Calculated properties

Li3 O4 Sb1 [P2/c, no. 13], interstitial O, in the growth that favours it most by r²SCAN with HSE06 band edges (remark: further charges may be stable) → charge-state 0 formation energy (E_F at the VB maximum) 3.29 eV, charge-state -1 formation energy (E_F at the VB maximum) 7.45 eV, charge-state -2 formation energy (E_F at the VB maximum) 11.52 eV
Ca1 Cu2 O4 [I41/a, no. 88], interstitial Cu, in equilibrium with the phases into which the crystal would decompose by r²SCAN with HSE06 band edges → charge-state +3 formation energy (E_F at the VB maximum) -0.33 eV, charge-state +2 formation energy (E_F at the VB maximum) -0.29 eV, charge-state +1 formation energy (E_F at the VB maximum) 1.02 eV, charge-state 0 formation energy (E_F at the VB maximum) 3.14 eV
palmierite (K2Pb(SO4)2), interstitial H, in the growth that favours it most by r²SCAN with HSE06 band edges → charge-state +1 formation energy (E_F at the VB maximum) -1.65 eV, charge-state 0 formation energy (E_F at the VB maximum) 3.36 eV, charge-state -1 formation energy (E_F at the VB maximum) 6.70 eV
sinoite (Si2ON2), substitutional Ni impurity at the Si site, in the growth that favours it most by r²SCAN with HSE06 band edges (remark: further charges may be stable) → charge-state +2 formation energy (E_F at the VB maximum) 5.56 eV, charge-state +1 formation energy (E_F at the VB maximum) 5.01 eV, charge-state 0 formation energy (E_F at the VB maximum) 5.66 eV, charge-state -1 formation energy (E_F at the VB maximum) 7.20 eV, charge-state -2 formation energy (E_F at the VB maximum) 10.97 eV, charge-state -3 formation energy (E_F at the VB maximum) 17.44 eV
Ta2PdS6 [C2/m], N on S's site, site 4i at 0.34 0 0.46, in the growth that favours it most by r²SCAN+rVV10 with HSE06 band edges → charge-state +1 formation energy (E_F at the VB maximum) 2.28 eV, charge-state 0 formation energy (E_F at the VB maximum) 2.21 eV, charge-state -1 formation energy (E_F at the VB maximum) 2.22 eV
sillenite-type Bi12SiO20, substitutional As impurity at the Si site, in the growth that favours it most by r²SCAN with HSE06 band edges → charge-state +1 formation energy (E_F at the VB maximum) -2.57 eV, charge-state -1 formation energy (E_F at the VB maximum) 3.36 eV
Ag2 Cd1 Se2 Si1 Te2 [C2, no. 5], substitutional Fe impurity at the Cd site, in the growth that favours it most by r²SCAN+rVV10 with HSE06 band edges → charge-state +1 formation energy (E_F at the VB maximum) 0.10 eV, charge-state 0 formation energy (E_F at the VB maximum) 0.25 eV, charge-state -1 formation energy (E_F at the VB maximum) 1.83 eV
As1 Cs1 Se2 [Pbca, no. 61], Se-on-As antisite, in the growth that favours it most by r²SCAN+rVV10 with HSE06 band edges → charge-state +1 formation energy (E_F at the VB maximum) 0.48 eV, charge-state 0 formation energy (E_F at the VB maximum) 0.75 eV, charge-state -1 formation energy (E_F at the VB maximum) 1.72 eV
B [Pnnm, no. 58], interstitial H, in the growth that favours it most by r²SCAN with HSE06 band edges → charge-state +1 formation energy (E_F at the VB maximum) 0.71 eV, charge-state 0 formation energy (E_F at the VB maximum) 2.88 eV, charge-state -1 formation energy (E_F at the VB maximum) 5.06 eV
F4 In1 Sc1 [C2/c, no. 15], In-on-Sc antisite, in the growth that favours it most by r²SCAN with HSE06 band edges (remark: further charges may be stable) → charge-state 0 formation energy (E_F at the VB maximum) -0.03 eV
hexagonal perovskite Ba3MgSb2O9, Mg-on-Ba antisite, site 4f at 1/3 2/3 0.09, in the growth that favours it most by r²SCAN with HSE06 band edges → charge-state +2 formation energy (E_F at the VB maximum) 2.04 eV, charge-state +1 formation energy (E_F at the VB maximum) 1.46 eV, charge-state 0 formation energy (E_F at the VB maximum) 2.14 eV, charge-state -1 formation energy (E_F at the VB maximum) 6.78 eV, charge-state -2 formation energy (E_F at the VB maximum) 10.45 eV
chalcopyrite CuBSe2 [I-42d], N on Se's site, in the growth that favours it most by r²SCAN with HSE06 band edges → charge-state 0 formation energy (E_F at the VB maximum) 3.19 eV, charge-state -1 formation energy (E_F at the VB maximum) 3.25 eV
olivine-type Mg2SiS4 [Pnma, no. 62], substitutional Al impurity at the Mg site, site 4a at 0 0 0, in the growth that favours it most by r²SCAN with HSE06 band edges (remark: further charges may be stable) → charge-state +1 formation energy (E_F at the VB maximum) -1.70 eV, charge-state -1 formation energy (E_F at the VB maximum) 6.17 eV
Al1 Cu1 Ge1 S4 [I-4, no. 82], substitutional F impurity at the S site, in the growth that favours it most by r²SCAN with HSE06 band edges → charge-state +1 formation energy (E_F at the VB maximum) 0.71 eV, charge-state 0 formation energy (E_F at the VB maximum) 1.89 eV, charge-state -1 formation energy (E_F at the VB maximum) 3.45 eV
orthorhombic SrZrO3 [Pnma, no. 62], substitutional Cr impurity at the Zr site, in the growth that favours it most by r²SCAN with HSE06 band edges → charge-state +2 formation energy (E_F at the VB maximum) -2.33 eV, charge-state +1 formation energy (E_F at the VB maximum) -1.00 eV, charge-state 0 formation energy (E_F at the VB maximum) 0.67 eV, charge-state -1 formation energy (E_F at the VB maximum) 2.88 eV
As1 Mg2 N3 [Cmc21, no. 36], substitutional Al impurity at the Mg site, in equilibrium with the phases into which the crystal would decompose by r²SCAN with HSE06 band edges → charge-state +1 formation energy (E_F at the VB maximum) -1.16 eV, charge-state -1 formation energy (E_F at the VB maximum) 6.05 eV